First-principles data

C15H14N2OSe (P-1) was studied in r2SCAN+rVV10, where its average Bader volume per C atom equals 10.1 Å3, its average Bader volume per H atom equals 6.4 Å3, its average Bader volume per O atom equals 15.6 Å3, its average Bader volume per N atom equals 10.8 Å3 and its average Bader volume per Se atom equals 38.0 Å3.
Sc2PtAl3 (P63/mmc) was studied in r2SCAN, where its average Bader volume per Sc atom equals 12.1 Å3, its average Bader volume per Pt atom equals 35.6 Å3 and its average Bader volume per Al atom equals 14.6 Å3.
Within r2SCAN, YHfPd2 (P4/mmm) is found to have an average Bader volume per Y atom of 16.3 Å3, an average Bader volume per Hf atom of 13.7 Å3 and an average Bader volume per Pd atom of 24.9 Å3.
Within r2SCAN+rVV10, C14H10N2O4S (P-1) is found to have an average Bader volume per C atom of 10.8 Å3, an average Bader volume per H atom of 6.2 Å3, an average Bader volume per O atom of 17.6 Å3, an average Bader volume per N atom of 9.5 Å3 and an average Bader volume per S atom of 5.8 Å3.
C10H12CoN2O8S2 (C2/c) was studied in r2SCAN+rVV10, where its average Bader volume per N atom equals 13.4 Å3, its average Bader volume per H atom equals 4.5 Å3, its average Bader volume per Co atom equals 9.2 Å3, its average Bader volume per C atom equals 10.7 Å3, its average Bader volume per O atom equals 17.7 Å3 and its average Bader volume per S atom equals 5.1 Å3.
CaPd4InSn2 (R-3m) was studied in r2SCAN, where its average Bader volume per Ca atom equals 12.4 Å3, its average Bader volume per Pd atom equals 20.0 Å3, its average Bader volume per In atom equals 15.6 Å3 and its average Bader volume per Sn atom equals 20.5 Å3.
OsSe2Br12 (C2/m) was studied in r2SCAN+rVV10, where its average Bader volume per Os atom equals 15.1 Å3, its average Bader volume per Se atom equals 16.9 Å3 and its average Bader volume per Br atom equals 34.0 Å3.
CuNiSe2 (P-1) was studied in r2SCAN, where its average Bader volume per Cu atom equals 13.6 Å3, its average Bader volume per Ni atom equals 11.6 Å3 and its average Bader volume per Se atom equals 23.3 Å3.
LaPdGe (I4_1md) was studied in r2SCAN, where its average Bader volume per La atom equals 22.6 Å3, its average Bader volume per Pd atom equals 23.9 Å3 and its average Bader volume per Ge atom equals 23.0 Å3.
Within r2SCAN, ScZrV2Sb2 (I4mm) is found to have an average Bader volume per Sc atom of 12.2 Å3, an average Bader volume per Zr atom of 17.2 Å3, an average Bader volume per V atom of 14.7 Å3 and an average Bader volume per Sb atom of 30.7 Å3.
CePt2GeSi (P4/nmm) was studied in r2SCAN, where its average Bader volume per Ce atom equals 19.6 Å3, its average Bader volume per Pt atom equals 22.8 Å3, its average Bader volume per Ge atom equals 15.1 Å3 and its average Bader volume per Si atom equals 12.0 Å3.
Pt2CuZn6 (C2/m) was studied in r2SCAN, where its average Bader volume per Pt atom equals 19.9 Å3, its average Bader volume per Cu atom equals 11.7 Å3 and its average Bader volume per Zn atom equals 12.0 Å3.
Within r2SCAN, MnCu12Zn3 (P4/mmm) is found to have an average Bader volume per Mn atom of 11.1 Å3, an average Bader volume per Cu atom of 12.2 Å3 and an average Bader volume per Zn atom of 11.7 Å3.
Within r2SCAN, MnZnAl2 (I-4m2) is found to have an average Bader volume per Mn atom of 15.5 Å3, an average Bader volume per Zn atom of 16.6 Å3 and an average Bader volume per Al atom of 12.0 Å3.
CoPdTeO6 (P-31c) was studied in r2SCAN+U, where its average Bader volume per Co atom equals 9.5 Å3, its average Bader volume per Pd atom equals 10.8 Å3, its average Bader volume per Te atom equals 8.6 Å3 and its average Bader volume per O atom equals 11.9 Å3.
Within r2SCAN+rVV10, CsGeAsTe3 (P2_1/m) is found to have an average Bader volume per Cs atom of 38.8 Å3, an average Bader volume per Ge atom of 21.7 Å3, an average Bader volume per As atom of 19.6 Å3 and an average Bader volume per Te atom of 41.7 Å3.
LaRhGa6 (P4/mmm) was studied in r2SCAN, where its average Bader volume per La atom equals 22.9 Å3, its average Bader volume per Rh atom equals 20.2 Å3 and its average Bader volume per Ga atom equals 17.8 Å3.
BaSrBiFeO6 (F-43m) was studied in r2SCAN+U, where its average Bader volume per Ba atom equals 21.3 Å3, its average Bader volume per Sr atom equals 17.1 Å3, its average Bader volume per Bi atom equals 11.9 Å3, its average Bader volume per Fe atom equals 7.3 Å3 and its average Bader volume per O atom equals 13.3 Å3.
Within r2SCAN+rVV10, PbBrCl5 (C2/c) is found to have an average Bader volume per Pb atom of 20.3 Å3, an average Bader volume per Br atom of 33.8 Å3 and an average Bader volume per Cl atom of 33.3 Å3.
Within r2SCAN+rVV10, C8H7NO2 (P21) is found to have an average Bader volume per C atom of 9.4 Å3, an average Bader volume per H atom of 5.4 Å3, an average Bader volume per O atom of 18.5 Å3 and an average Bader volume per N atom of 13.5 Å3.
Fe2Rh5Ge (Pbam) was studied in r2SCAN, where its average Bader volume per Fe atom equals 10.0 Å3, its average Bader volume per Rh atom equals 15.4 Å3 and its average Bader volume per Ge atom equals 11.7 Å3.
ScTe2 (C2/m) was studied in r2SCAN+rVV10, where its average Bader volume per Sc atom equals 11.9 Å3 and its average Bader volume per Te atom equals 33.7 Å3.
Within r2SCAN, Hf3AsP2 (P6_3/mmc) is found to have an average Bader volume per Hf atom of 13.5 Å3, an average Bader volume per As atom of 25.1 Å3 and an average Bader volume per P atom of 22.5 Å3.
VCo2Al3 (P4/mmm) was studied in r2SCAN, where its average Bader volume per V atom equals 14.3 Å3, its average Bader volume per Co atom equals 18.7 Å3 and its average Bader volume per Al atom equals 7.8 Å3.
Within r2SCAN, SrLaGe2 (Pmc2_1) is found to have an average Bader volume per Sr atom of 20.5 Å3, an average Bader volume per La atom of 27.5 Å3 and an average Bader volume per Ge atom of 31.3 Å3.
α-calcium borohydride (Fddd) was studied in r2SCAN, where its average Bader volume per Ca atom equals 12.9 Å3, its average Bader volume per B atom equals 3.7 Å3 and its average Bader volume per H atom equals 10.1 Å3.
LaEuTe2 (R-3m) was studied in r2SCAN+rVV10, where its average Bader volume per La atom equals 24.8 Å3, its average Bader volume per Eu atom equals 21.7 Å3 and its average Bader volume per Te atom equals 44.3 Å3.
RbK2Au3P2 (R-3m) was studied in r2SCAN+rVV10, where its average Bader volume per Rb atom equals 29.0 Å3, its average Bader volume per K atom equals 20.9 Å3, its average Bader volume per Au atom equals 26.6 Å3 and its average Bader volume per P atom equals 30.3 Å3.
Within r2SCAN+rVV10, (NH4)2Cd3(SO4)3(OH)2·2H2O (Cmc2_1) is found to have an average Bader volume per N atom of 14.8 Å3, an average Bader volume per H atom of 2.3 Å3, an average Bader volume per Cd atom of 14.5 Å3, an average Bader volume per S atom of 3.5 Å3 and an average Bader volume per O atom of 15.5 Å3.
Within r2SCAN+rVV10, LiTlHg2I6 (R-3) is found to have an average Bader volume per Li atom of 4.1 Å3, an average Bader volume per Tl atom of 32.6 Å3, an average Bader volume per Hg atom of 30.7 Å3 and an average Bader volume per I atom of 49.7 Å3.
La2MgNi3Ga4 (P-4m2) was studied in r2SCAN, where its average Bader volume per La atom equals 21.9 Å3, its average Bader volume per Mg atom equals 6.7 Å3, its average Bader volume per Ni atom equals 18.1 Å3 and its average Bader volume per Ga atom equals 20.3 Å3.
Within r2SCAN, Y2ZnGe3 (Pnma) is found to have an average Bader volume per Y atom of 16.2 Å3, an average Bader volume per Zn atom of 16.1 Å3 and an average Bader volume per Ge atom of 25.7 Å3.